## InGaSb2O8 in P-1
MACE-MPA-0 (machine-learned potential) results
unit-cell volume: 143.3 Å³
number of formula units Z: 1

## DyZrSb in I4/mmm
r2SCAN+rVV10 results
unit-cell volume (12 atoms): 299.6 Å³

## InSnSb in P3m1
AM05 results
unit-cell volume (Z = 1): 86.26 Å³

## monoclinic tungsten(VI) oxide in P2$_{1}$/c
PET-MAD-S 1.6 (machine-learned potential) results
unit-cell volume: 433.4 Å³
number of atoms in the cell: 32

## chalcopyrite copper aluminum telluride
DFT (PBEsol) results
unit-cell volume (Z = 4): 429.8 Å³

## Fe$_{3}$AlB in Pm$\bar{3}$m
DFT (PBEsol) results
unit-cell volume: 53.70 Å³
number of formula units Z: 1

## Fe2P-type Pt$_{2}$Ge
HSE06 hybrid DFT results
unit-cell volume (9 atoms): 137.7 Å³

## MgZn$_{5}$O$_{6}$ in P3m1
DFT (PBEsol) results
unit-cell volume (Z = 1): 141.8 Å³

## PdSi (palladium monosilicide) in P2$_{1}$3
r2SCAN meta-GGA results
unit-cell volume: 113.6 Å³
number of formula units Z: 4
volume per atom: 14.19 Å³

## Sc$_{5}$CuSe$_{6}$S$_{2}$ in R3m
DFT (PBEsol) results
unit-cell volume (hexagonal axes): 951.8 Å³
number of atoms in the cell: 42

## Mn$_{2}$FeZn in Cmmm
r2SCAN meta-GGA results
unit-cell volume: 108.2 Å³
number of formula units Z: 2

## TiAgAl$_{2}$ in I$\bar{4}$m2
DFT (PBEsol) results
unit-cell volume (Z = 2): 127.7 Å³

## La$_{14}$ScSn in P4/mmm
r2SCAN meta-GGA results
unit-cell volume (16 atoms): 558.9 Å³
volume per atom: 34.93 Å³

## SrFe$_{2}$P$_{4}$ in I4/mmm
r2SCAN meta-GGA results
unit-cell volume: 233.1 Å³
number of atoms in the cell: 14

## Lu$_{2}$IrNi$_{3}$ in R$\bar{3}$m
SevenNet-0 (machine-learned potential) results
unit-cell volume (hexagonal axes): 276.8 Å³
number of atoms in the cell: 18

## LaZn3Si in Fmm2
r2SCAN meta-GGA results
unit-cell volume: 374.8 Å³
number of formula units Z: 4
volume per atom: 18.74 Å³